Computed values

Within r2SCAN with HSE06 band edges, H at an interstitial site (H_i) in chalcopyrite beryllium silicon nitride (I-42d) (Δμ at the growth limit of lowest defect ΔH_f) is found to have a formation energy (charge +1, Fermi level at VBM) of -0.45 eV and a formation energy (charge -1, Fermi level at VBM) of 7.05 eV.

Within r2SCAN+rVV10 with HSE06 band edges, an In-on-Al antisite defect (In_Al) in InAlAs2 (R3m) (Δμ at the growth limit of lowest defect ΔH_f) (remark: Its formation energy is below zero at every Fermi level, so either the crystal takes up this defect in bulk, or a competing phase that would limit it isn't listed) is found to have a formation energy (charge 0, Fermi level at VBM) of -0.12 eV.

Within r2SCAN with HSE06 band edges, substitutional As on the P site (As_P) in AlSiP (P3m1) (growth environment in which the defect forms most readily, lattice site 1b (1/3, 2/3, 0.09)) is found to have a formation energy (charge 0, Fermi level at VBM) of 0.19 eV.

Within r2SCAN with HSE06 band edges, a Ge vacancy (V_Ge) in magnesium germanium nitride (Cm) (2a site at x = 0.75, y = 0, z = 0.27, in equilibrium with the competing phases the host would decompose into) (remark: further charges may be stable) is found to have a formation energy (charge +2, Fermi level at VBM) of 5.88 eV, a formation energy (charge +1, Fermi level at VBM) of 6.07 eV, a formation energy (charge 0, Fermi level at VBM) of 6.57 eV, a formation energy (charge -1, Fermi level at VBM) of 8.40 eV, a formation energy (charge -2, Fermi level at VBM) of 10.56 eV and a formation energy (charge -3, Fermi level at VBM) of 12.87 eV.

Na on Pr's site in NaPrTe2 (Fd-3m) (in the growth that favours it most) was studied in r2SCAN+rVV10 with HSE06 band edges (remark: further charges may be stable), where its formation energy (charge 0, Fermi level at VBM) equals 1.63 eV, its formation energy (charge -1, Fermi level at VBM) equals 1.76 eV and its formation energy (charge -2, Fermi level at VBM) equals 2.12 eV.

Within r2SCAN+rVV10 with HSE06 band edges, substitutional F on the S site (F_S) in PdGeS3 (C2/m) (4i, frac. coords. 0.13 0 0.97, growth conditions minimizing the defect's E_form) is found to have a formation energy (charge +1, Fermi level at VBM) of 0.17 eV, a formation energy (charge 0, Fermi level at VBM) of 1.58 eV and a formation energy (charge -1, Fermi level at VBM) of 3.11 eV.

Within r2SCAN with HSE06 band edges, substitutional Sn on the In site (Sn_In) in Ca3InP3 (Pnma) (Δμ at the growth limit of lowest defect ΔH_f) is found to have a formation energy (charge +1, Fermi level at VBM) of -0.39 eV and a formation energy (charge -1, Fermi level at VBM) of 2.28 eV.

Within r2SCAN with HSE06 band edges, substitutional Cl on the O site (Cl_O) in M'-lutetium tantalate (P2/c) (at (0.25, 0.08, 0.59), Wyckoff 4g, synthesis conditions most conducive to this defect) (remark: further charges may be stable) is found to have a formation energy (charge +1, Fermi level at VBM) of -1.72 eV, a formation energy (charge 0, Fermi level at VBM) of 3.12 eV and a formation energy (charge -1, Fermi level at VBM) of 9.53 eV.

Within r2SCAN with HSE06 band edges, an In vacancy (V_In) in Y2ScInS6 (R3) (Δμ at the growth limit of lowest defect ΔH_f) (remark: further charges may be stable) is found to have a formation energy (charge +3, Fermi level at VBM) of 0.33 eV, a formation energy (charge +2, Fermi level at VBM) of 1.00 eV, a formation energy (charge +1, Fermi level at VBM) of 1.25 eV, a formation energy (charge -1, Fermi level at VBM) of 3.51 eV and a formation energy (charge -3, Fermi level at VBM) of 6.04 eV.

Within r2SCAN+rVV10 with HSE06 band edges, substitutional As on the S site (As_S) in HfP2S6 (Fdd2) (Wyckoff site 16b, x = 0.01, y = 0.23, z = 0.17, growth conditions minimizing the defect formation energy) is found to have a formation energy (charge +3, Fermi level at VBM) of 0.42 eV, a formation energy (charge +2, Fermi level at VBM) of 0.41 eV, a formation energy (charge +1, Fermi level at VBM) of 0.81 eV, a formation energy (charge 0, Fermi level at VBM) of 1.66 eV and a formation energy (charge -1, Fermi level at VBM) of 3.43 eV.

Substitutional Fe on the Mo site (Fe_Mo) in 2H-molybdenum diselenide (Δμ at the growth limit of lowest defect ΔH_f) was studied in r2SCAN+rVV10 with HSE06 band edges, where its formation energy (charge +2, Fermi level at VBM) equals 1.61 eV, its formation energy (charge +1, Fermi level at VBM) equals 1.40 eV, its formation energy (charge 0, Fermi level at VBM) equals 1.70 eV, its formation energy (charge -1, Fermi level at VBM) equals 2.44 eV, its formation energy (charge -2, Fermi level at VBM) equals 3.62 eV and its formation energy (charge -3, Fermi level at VBM) equals 5.03 eV.

Substitutional In on the Zn site (In_Zn) in ZnAlAsSe (R3m) (Δμ at the growth limit of lowest defect ΔH_f) was studied in r2SCAN with HSE06 band edges, where its formation energy (charge +1, Fermi level at VBM) equals -0.78 eV and its formation energy (charge -1, Fermi level at VBM) equals 3.70 eV.

A Bi vacancy (V_Bi) in Ba2BiSbO6 (C2/m) (Δμ at the growth limit of lowest defect ΔH_f) was studied in r2SCAN with HSE06 band edges, where its formation energy (charge -3, Fermi level at VBM) equals 3.75 eV.

Al on Ga's site in GaAlP2 (P-4m2) (in the growth that favours it most) was studied in r2SCAN with HSE06 band edges, where its formation energy (charge 0, Fermi level at VBM) equals -0.02 eV.

A Tl vacancy (V_Tl) in Tl3BSe3 (P21/m) (Wyckoff 2e, fractional coordinates (0.19, 0.25, 0.02), defect formation energy minimized over allowed chemical potentials) was studied in r2SCAN+rVV10 with HSE06 band edges, where its formation energy (charge 0, Fermi level at VBM) equals 0.87 eV and its formation energy (charge -1, Fermi level at VBM) equals 0.88 eV.

An Ag vacancy (V_Ag) in Ba2AgSb (Fm-3m) (Δμ at the growth limit of lowest defect ΔH_f) was studied in r2SCAN+rVV10 with HSE06 band edges, where its formation energy (charge +1, Fermi level at VBM) equals -0.41 eV and its formation energy (charge 0, Fermi level at VBM) equals 0.07 eV.